Simulation summary

rock-salt LuBi [#225] by DFT-PBE -> conventional cell volume (Z = 4) 241.4 Å³, volume per atom 30.18 Å³
tetragonal NaLiRaSnSe4 [#82] by PET-MAD-S 1.6 (machine-learned potential) -> conventional cell volume (16 atoms) 478.8 Å³, volume per atom 29.92 Å³
orthorhombic ZnTeO3 [#62] by r2SCANh -> conventional cell volume (20 atoms) 243.6 Å³
tetragonal Ag2ZnI4 [#82] by PBEsol+D3(BJ) -> conventional cell volume (Z = 2) 442.4 Å³
monoclinic W2Mo2S7Se [#6] by MACE-MPA-0+D3(BJ) (machine-learned potential) -> conventional cell volume 216.4 Å³, number of atoms in the cell 12, volume per atom 18.04 Å³
triclinic PbCuF6 [#2] by DFT (r2SCAN) -> conventional cell volume (8 atoms) 110.2 Å³
monoclinic Ca2SrWO6 [#12] by Hartree-Fock -> conventional cell volume (20 atoms) 288.0 Å³, volume per atom 14.40 Å³
TaCr2C2N [Amm2] by hybrid DFT (HSE06) -> conventional cell volume (Z = 2) 107.7 Å³
tetragonal Ba8Zr3Ta4O24 [#139] by DFT (r2SCAN) -> conventional cell volume 1147 Å³, number of formula units Z 2
tetragonal Sr2ZnGa3Al4 [#115] by DFT (LDA) -> conventional cell volume 200.5 Å³, number of formula units Z 1
monoclinic Fe2Pt3Cu2 [#12] by MACE-MPA-0 (machine-learned potential) -> conventional cell volume 192.5 Å³, number of atoms in the cell 14, volume per atom 13.75 Å³
orthorhombic LaZrGe [#69] by HSE12s -> conventional cell volume 616.5 Å³, number of formula units Z 8
orthorhombic C12H4N4S3 [#33] by rVV10 (remark: doubtful: the cell isn't fully relaxed) -> conventional cell volume (92 atoms) 1120 Å³
tetragonal LaRhIn5 [#123] by SevenNet-l3i5 (machine-learned potential) -> conventional cell volume 173.0 Å³, number of formula units Z 1
orthorhombic La2ZnNiS6 [#26] by r2SCAN+rVV10 -> conventional cell volume 388.4 Å³, number of atoms in the cell 20
K5Mo11O31 [Pm] by r2SCAN+U -> conventional cell volume (Z = 1) 598.3 Å³
orthorhombic Al5O6(AsO4) [#31] by DFT (r2SCAN) -> conventional cell volume (32 atoms) 372.2 Å³
hexagonal ZnTe [#186] by DFT-PBE -> conventional cell volume 117.2 Å³, number of formula units Z 2
ungemachite (K3Na8Fe(NO3)2(SO4)6·6H2O) by r2SCAN+U+rVV10 -> conventional cell volume (hexagonal axes, Z = 3) 2472 Å³
tetragonal TbVO4 [#141] by DFT-PBEsol -> conventional cell volume (24 atoms) 319.8 Å³
trigonal Mg6S4TeSe [#143] by PET-MAD-S 1.6 (machine-learned potential) -> conventional cell volume 298.6 Å³, number of formula units Z 1
LiMg7 [Im-3m] by DFT-PBEsol -> conventional cell volume 350.2 Å³, number of atoms in the cell 16, volume per atom 21.89 Å³
Mo4IrPt3 [Amm2] by DFT-PBEsol -> conventional cell volume (16 atoms) 236.4 Å³
spinel ZnCr2Se4 by optB88-vdW -> conventional cell volume 1187 Å³, number of formula units Z 8, volume per atom 21.19 Å³